{"formula": "cubic Cs₂MoO₄", "sg": "Fd3̄m, No. 227", "xc": "HSE06", "unit-cell volume [Å³]": 1278, "number of formula units Z": 8, "volume per atom [Å³]": 22.82}
{"formula": "L12 CoPt₃", "xc": "PET-OMat-S (machine-learned potential)", "unit-cell volume [Å³]": 58.52, "number of formula units Z": 1}
{"formula": "tetragonal Pt₄Au", "sg": "I4/m, No. 87", "xc": "PBEsol", "volume of the conventional unit cell (Z = 2) [Å³]": 154.0}
{"formula": "rhombohedral GeSiCSn", "sg": "R3m, No. 160", "xc": "PBE", "unit cell volume (hexagonal axes) [Å³]": 230.8, "number of formula units Z": 3, "volume per atom [Å³]": 19.24}
{"formula": "B1 CsF", "xc": "optB86b-vdW", "unit cell volume [Å³]": 214.6, "number of atoms in the cell": 8}
{"formula": "PbSiAs2", "sg": "R3m", "xc": "PBE+D3(BJ)", "unit cell volume (hexagonal axes) [Å³]": 340.1, "number of formula units Z": 3, "volume per atom [Å³]": 28.34}
{"formula": "Cs2PbTe3", "sg": "Cmcm", "xc": "PBEsol", "unit-cell volume (24 atoms) [Å³]": 1067, "volume per atom [Å³]": 44.44}
{"formula": "tetragonal P", "sg": "P4₂/mnm, No. 136", "xc": "PBEsol+D3", "conventional cell volume [Å³]": 61.56, "number of atoms in the cell": 4, "volume per atom [Å³]": 15.39}
{"formula": "CaMgBi2", "sg": "P4/nmm", "xc": "r2SCAN", "volume of the unit cell (8 atoms) [Å³]": 239.9}
{"formula": "Rh2Ga2Ge", "sg": "P-4c2", "xc": "PBE", "cell volume [Å³]": 316.4, "number of atoms in the cell": 20}
{"formula": "orthorhombic Li₂PaSe₃", "sg": "Immm, No. 71", "xc": "r2SCAN", "volume of the conventional unit cell (Z = 2) [Å³]": 280.0}
{"formula": "rock-salt YN", "sg": "Fm-3m", "xc": "MACE-MPA-0+D3(BJ) (machine-learned potential)", "unit cell volume (8 atoms) [Å³]": 116.1}